DFT results

RuSi<sub>15</sub>N<sub>32</sub> (R-3, rhombohedral) was studied in DFT (r2SCAN), where its cell volume (hexagonal axes) equals 1073 Å³ and its number of formula units Z equals 3. Within DFT (r2SCAN), LaNiRhZn (R3m) is found to have a cell volume V (hexagonal axes) of 230.3 Å³ and a number of atoms in the cell of 12. Ag2Zn (I4/mmm) was studied in DFT (PBE), where its conventional cell volume (Z = 2) equals 100.2 Å³ and its volume per atom equals 16.70 Å³. Within DFT (r2SCAN), Sr<sub>7</sub>MnRh<sub>8</sub>Te<sub>8</sub>O<sub>48</sub> (C2, monoclinic) is found to have a unit-cell volume (144 atoms) of 1981 Å³. Within MACE-MPA-0 (machine-learned potential), GdHgPb (P6<sub>3</sub>/mmc, hexagonal) is found to have a volume of the conventional unit cell of 164.3 Å³, a number of formula units Z of 2 and a volume per atom of 27.38 Å³. La3Se4 (I-43d) was studied in revPBE+D3, where its unit-cell volume equals 714.0 Å³ and its number of formula units Z equals 4. Ra<sub>2</sub>LaTaO<sub>6</sub> (R-3m, rhombohedral) was studied in DFT (r2SCAN), where its cell volume (hexagonal axes, 60 atoms) equals 1088 Å³. SrZnO<sub>2</sub> (strontium zincate) (Pnma, orthorhombic) was studied in PET-OMat-S+D3(BJ) (machine-learned potential), where its unit cell volume (Z = 4) equals 221.8 Å³.